First-principles data

According to PET-OMAD-S (machine-learned potential), hexagonal Zn2Ti6As in P-62m has a cell volume V (Z = 1) of 142.4 Å³.

At the PBEsol level, tetragonal Tl2TeCl4Br2 in I4/mmm shows a volume of the unit cell of 523.7 Å³, a number of atoms in the cell of 18 and a volume per atom of 29.10 Å³.

At the r²SCAN level, tetragonal Sc2La2Ge2O in I4/mmm shows a conventional cell volume of 306.7 Å³ and a number of atoms in the cell of 14.

According to HSE06, Ga2NAs in P-4m2 has a volume of the unit cell (Z = 2) of 130.4 Å³.

According to r²SCAN, YNiCu2 in R3m has a unit cell volume (hexagonal axes) of 196.1 Å³ and a number of formula units Z of 3.

According to r2SCAN+rVV10, monoclinic C6H14O6 in P2_1 has a unit cell volume (Z = 2) of 380.6 Å³.

At the PBEsol level, triclinic InTlSr2Br2Cl4 in P1 shows a unit cell volume of 341.2 Å³, a number of atoms in the cell of 10 and a volume per atom of 34.12 Å³.

According to r²SCAN, alpha-diplatinum silicide has a cell volume V (Z = 2) of 92.64 Å³ and a volume per atom of 15.44 Å³.

According to r²SCAN, Mg(ClO4)2 in P21/c has a unit-cell volume of 296.6 Å³, a number of atoms in the cell of 22 and a volume per atom of 13.48 Å³.

At the r²SCAN level, monoclinic MnCuBaSe3 in P2_1/m shows a unit cell volume of 290.3 Å³ and a number of atoms in the cell of 12.

According to r²SCAN, hexagonal MgLa3Sb5 in P6_3/mcm has a volume of the conventional unit cell (Z = 2) of 516.8 Å³.

At the r2SCAN+U level, paramontroseite vanadium(IV) oxide in Pnma shows a volume of the unit cell of 128.2 Å³, a number of atoms in the cell of 12 and a volume per atom of 10.68 Å³.

At the PET-MAD-S 1.6 (machine-learned potential) level, tetragonal Pt2SrGeSi in P4/nmm shows a unit cell volume (Z = 2) of 190.7 Å³ and a volume per atom of 19.07 Å³.

At the r²SCAN level, hexagonal Ir3CeB2 in P6/mmm shows a unit cell volume (Z = 1) of 81.54 Å³.

According to r²SCAN, La4Au3Cu in Pmm2 has a unit-cell volume of 217.0 Å³, a number of atoms in the cell of 8 and a volume per atom of 27.13 Å³.

According to PBEsol, monoclinic MgCa5Te4S2 in C2/m has a cell volume V (24 atoms) of 661.2 Å³ and a volume per atom of 27.55 Å³.

According to PET-OMat-S (machine-learned potential), CuAu-ordered InGaSb2 in P-4m2 has a unit cell volume of 132.9 Å³ and a number of atoms in the cell of 4.

According to r2SCAN+rVV10, tetragonal BiIn2Se in I4_1/amd has a cell volume of 437.8 Å³ and a number of formula units Z of 4.

According to r²SCAN, rhombohedral Al2Ga2Sc3LuO12 in R3 has a conventional cell volume (hexagonal axes) of 619.5 Å³, a number of formula units Z of 3 and a volume per atom of 10.33 Å³.

At the r²SCAN level, orthorhombic IrTa4C2 in Cmcm shows a unit cell volume (Z = 4) of 388.9 Å³ and a volume per atom of 13.89 Å³.

At the r2SCAN+U level, KU2O6 in P4bm shows a conventional cell volume (Z = 2) of 304.6 Å³ and a volume per atom of 16.92 Å³.

According to PET-MAD-S 1.6 (machine-learned potential), AgCu2I4 in P-42m has a unit cell volume of 226.5 Å³ and a number of atoms in the cell of 7.

At the SevenNet-l3i5 (machine-learned potential) level, Ti6Zn2Al3In in I4mm shows a unit cell volume of 390.9 Å³ and a number of formula units Z of 2.

According to PBEsol, tetragonal Pb2Ru2Dy in I4/mmm has a volume of the unit cell of 224.9 Å³ and a number of formula units Z of 2.